DFT results

YbNaSe₂ (space group P6₃/mmc) by r²SCAN => unit cell volume (8 atoms) 199.9 Å³, volume per atom 24.99 Å³
bcc Au by PET-MAD-S 1.6 (machine-learned potential) => unit cell volume (2 atoms) 35.64 Å³
InTl₃K₂Br₆ (space group C2/m) by r2SCAN+rVV10 => cell volume V 853.0 Å³, number of atoms in the cell 24, volume per atom 35.54 Å³
InBGe (space group P6₃/mmc) by GGA-PBE => unit cell volume (6 atoms) 115.5 Å³
In₈Se₅S₃ (space group Cm) by HSE06+D3 => unit cell volume 930.8 Å³, number of formula units Z 2, volume per atom 29.09 Å³
RuSbP (space group Pmn2₁) by r2SCAN+rVV10 => conventional cell volume 106.6 Å³, number of atoms in the cell 6, volume per atom 17.76 Å³
rocksalt SnTe (space group Fm-3m) by r²SCAN => cell volume V (Z = 4) 258.3 Å³
ordered W₀.₅Mo₀.₅GeSi (space group Cm) by SevenNet-l3i5 (machine-learned potential) => unit cell volume 349.9 Å³, number of atoms in the cell 24
Sn₈AuSb (space group C222) by GGA-PBE => unit cell volume (Z = 2) 566.6 Å³
SiCNBr₃ (space group R3m) by r2SCAN+D4 => unit cell volume (hexagonal axes, 18 atoms) 567.4 Å³, volume per atom 31.52 Å³
PbGe₂ (space group P-3m1) by LDA => volume of the unit cell (6 atoms) 160.3 Å³
MoHfMn₂O₈ (space group Cmmm) by r²SCAN (remark: doubtful) => volume of the unit cell 257.8 Å³, number of atoms in the cell 24, volume per atom 10.74 Å³
AuBa₂O₂F (space group R-3m) by GGA-PBEsol => volume of the unit cell (hexagonal axes) 393.8 Å³, number of formula units Z 3
NbZrF₆ (space group Fm-3m) by GGA-PBE => unit cell volume 582.3 Å³, number of atoms in the cell 32
Cu₆Co₃TiZr₂ (space group Fmmm) by SevenNet-l3i5 (machine-learned potential) => unit cell volume 642.1 Å³, number of formula units Z 4
Na₃Fe₂P₃O₁₂ (space group C2/c) by r2SCAN+U => volume of the unit cell (80 atoms) 952.8 Å³
Al₂CdTiZr₃ (space group Pmmm) by r²SCAN => unit cell volume (Z = 2) 271.9 Å³
Zr₂PbBaO₆ (space group I-42m) by GGA-PBEsol => conventional cell volume (20 atoms) 285.0 Å³
murdochite-type MnNi₆O₈ by r²SCAN (remark: not the ground state) => conventional cell volume (Z = 4) 580.0 Å³
Mg₂Na₂CSe (space group Pmm2) by PET-OMAD-S (machine-learned potential) => volume of the unit cell 130.2 Å³, number of formula units Z 1
Bi4Te3Se3 (space group R-3m) by r2SCAN+D3(BJ) => conventional cell volume (hexagonal axes) 957.7 Å³, number of atoms in the cell 30, volume per atom 31.92 Å³
AuZr (space group P4/nmm) by MACE-MPA-0 (machine-learned potential) => unit cell volume (Z = 2) 79.40 Å³
DyCoSi3 (space group I4mm) by GGA-PBEsol => unit cell volume (Z = 2) 151.3 Å³, volume per atom 15.13 Å³
HfPt₂Ge₂ (space group I4/mmm) by rVV10 (remark: doubtful: it relaxed to a cell whose proportions differ from the given one's by over 8%) => cell volume (10 atoms) 187.5 Å³